Bi1 Cu1 Hf1 (Pmma) by r²SCAN+rVV10 (remark: elastically unstable) → elastic constant (C11) 142 GPa, elastic constant (C12) 70.1 GPa, elastic constant (C13) 15.9 GPa, elastic constant (C22) 127 GPa, elastic constant (C23) 14.8 GPa, elastic constant (C33) 62.6 GPa
Cu1 Li1 O4 Pd1 (Imma) by r²SCAN → Neel temperature 112 K, mean field temperature 215 K, Curie Weiss temperature 60 K, magnon bandwidth 119 meV, fastest magnon speed 13 km/s, slowest magnon speed 7.2 km/s
C8H8O2 (P-1) by r²SCAN+rVV10 → elastic constant (C24) -8.5 GPa, elastic constant (C25) 3.5 GPa, elastic constant (C26) -3.3 GPa, elastic constant (C34) -19.6 GPa, elastic constant (C35) 8.1 GPa, elastic constant (C36) -9.9 GPa
Cu1 Fe2 O14 P4 (P2_1/c) by r²SCAN+U → shear modulus 44.3 GPa, Young's modulus 107 GPa, Poisson ratio 0.21, density 3.24 g/cm³, hydrostatic bulk modulus 60.5 GPa, universal anisotropy index 0.44
Mn2 O6 Pd1 (C2/m), evaluated at temperature T = 300 K by r²SCAN+U+rVV10 → frequency below which heat is carried in 100 nm grains (50%) 161 cm-1, frequency below which heat is carried in 100 nm grains (90%) 302 cm-1
Mo1 Ti3 V1 (C2/m) by r²SCAN → electrons per atom (filled shells, Ti 3d) 2.9, band centre from the Fermi level (filled shells, Ti 3d) -1.36 eV, electrons per atom (filled shells, V 3d) 3.9, band centre from the Fermi level (filled shells, V 3d) -1.41 eV, electrons per atom (filled shells, Mo 4d) 5.6, band centre from the Fermi level (filled shells, Mo 4d) -1.84 eV
F6 Pd1 Zn1 (R-3) by r²SCAN → energy to give off F2 3.02 eV per molecule, mass that the first step gives off as F2 6.6 %
Ga3 Pt1 Sc3 (C2/m) by r²SCAN → unscreened plasma energy of free electrons 2.92 eV, least unscreened plasma energy over polarisations 1.96 eV, lowest plasmon 14.18 eV, plasmonic quality −ε1/ε2 at 633 nm 0.16, sunlight absorbed by an opaque piece 45 %, daylight through a 10 nm film 32 %
ZrIrGe (Pnma) by r²SCAN → nearest neighbours (Ir–Ge) 2.50 Å, nearest neighbours (Zr–Ge) 2.83 Å
AgPbCl3 (Cm) by r²SCAN+rVV10 shifted to the HSE06 gap → refractive index at 589 nm (at 5° from a) 2.07, refractive index at 589 nm (along b) 2.15, refractive index at 589 nm (nearly perpendicular to the ab plane) 2.16
Bi1 Ca3 Pd8 (R3m) by r²SCAN → field gradient Vzz (Bi) 17.4 ×10²¹ V/m², field gradient's asymmetry (Bi) 0.00, quadrupole coupling size (Bi) 177 MHz, highest NQR line (Bi) 29.5 MHz
Ir3 Si4 (Pnma), evaluated at temperature T = 600 K by r²SCAN → frequency below which heat is carried (50%) 62 cm-1, frequency below which heat is carried (90%) 142 cm-1